formula  space group  method  remark  result
VOF2  P1  r2SCAN+U  -  second-order elastic constant C24 24.3 GPa; second-order elastic constant C25 0.7 GPa; second-order elastic constant C26 2.5 GPa; second-order elastic constant C34 -0.7 GPa; second-order elastic constant C35 -7.2 GPa; second-order elastic constant C36 -3.3 GPa
MgSi16O32  P2/m  r2SCAN meta-GGA  -  second-order elastic constant C46 0.1 GPa
Rh2Pt2Cu  C2/m  r2SCAN meta-GGA  -  second-order elastic constant C44 132 GPa; second-order elastic constant C55 82.6 GPa; second-order elastic constant C66 115 GPa; second-order elastic constant C15 20.2 GPa; second-order elastic constant C25 3.3 GPa; second-order elastic constant C35 -14.8 GPa
Zn4Ga3Al  C2/m  r2SCAN meta-GGA  -  second-order elastic constant C44 25.5 GPa; second-order elastic constant C55 22.8 GPa; second-order elastic constant C66 38.9 GPa; second-order elastic constant C15 -21.2 GPa; second-order elastic constant C25 1.1 GPa; second-order elastic constant C35 -11.6 GPa
FeCo3Al4  P4/mmm  r2SCAN meta-GGA  -  second-order elastic constant C11 329 GPa; second-order elastic constant C12 81.4 GPa; second-order elastic constant C13 105 GPa; second-order elastic constant C33 234 GPa; second-order elastic constant C44 134 GPa; second-order elastic constant C66 144 GPa
Mn2Ni  Pnma  r2SCAN meta-GGA  -  second-order elastic constant C44 67.6 GPa; second-order elastic constant C55 28.9 GPa; second-order elastic constant C66 79.8 GPa
SrMg2Ge2  I4/mmm  r2SCAN meta-GGA  -  second-order elastic constant C11 113 GPa; second-order elastic constant C12 12.3 GPa; second-order elastic constant C13 26.8 GPa; second-order elastic constant C33 101 GPa; second-order elastic constant C44 38.0 GPa; second-order elastic constant C66 29.1 GPa
MnOF  R-3m  r2SCAN+U  elastically unstable  second-order elastic constant C11 171 GPa; second-order elastic constant C12 148 GPa; second-order elastic constant C13 98.7 GPa; second-order elastic constant C33 295 GPa; second-order elastic constant C44 80.8 GPa; second-order elastic constant C14 72.9 GPa
YPd3Zn9  C2/m  r2SCAN meta-GGA  -  second-order elastic constant C44 67.7 GPa; second-order elastic constant C55 39.9 GPa; second-order elastic constant C66 48.5 GPa; second-order elastic constant C15 0.2 GPa; second-order elastic constant C25 -1.2 GPa; second-order elastic constant C35 1.5 GPa
La6As5S  C2/m  r2SCAN+rVV10  -  second-order elastic constant C11 131 GPa; second-order elastic constant C12 39.0 GPa; second-order elastic constant C13 53.0 GPa; second-order elastic constant C22 131 GPa; second-order elastic constant C23 53.1 GPa; second-order elastic constant C33 117 GPa
WTe2  C2/m  r2SCAN+rVV10  -  second-order elastic constant C11 32.6 GPa; second-order elastic constant C12 16.6 GPa; second-order elastic constant C13 21.2 GPa; second-order elastic constant C22 126 GPa; second-order elastic constant C23 43.3 GPa; second-order elastic constant C33 160 GPa
YPt6Sb  P4/mmm  r2SCAN meta-GGA  -  second-order elastic constant C11 241 GPa; second-order elastic constant C12 183 GPa; second-order elastic constant C13 172 GPa; second-order elastic constant C33 250 GPa; second-order elastic constant C44 71.7 GPa; second-order elastic constant C66 68.0 GPa
ZrAuGa2  P4/mmm  r2SCAN meta-GGA  -  second-order elastic constant C11 182 GPa; second-order elastic constant C12 115 GPa; second-order elastic constant C13 87.5 GPa; second-order elastic constant C33 191 GPa; second-order elastic constant C44 60.0 GPa; second-order elastic constant C66 66.1 GPa
Sc6BiAs2P3  C2/m  r2SCAN meta-GGA  -  second-order elastic constant C44 80.0 GPa; second-order elastic constant C55 50.1 GPa; second-order elastic constant C66 47.4 GPa; second-order elastic constant C15 15.9 GPa; second-order elastic constant C25 -8.5 GPa; second-order elastic constant C35 -8.3 GPa
Au3O4  P21/c  r2SCAN meta-GGA  -  second-order elastic constant C46 0.8 GPa
C9H6CoN8O2  C2  r2SCAN+rVV10  -  second-order elastic constant C11 25.2 GPa; second-order elastic constant C12 17.4 GPa; second-order elastic constant C13 26.8 GPa; second-order elastic constant C22 42.9 GPa; second-order elastic constant C23 33.6 GPa; second-order elastic constant C33 110 GPa